r²SCAN gives B2 Co1 Fe1 (Amm2) (remark: doubtful) a unit cell volume of 62.26 Å³ and a number of formula units Z of 2.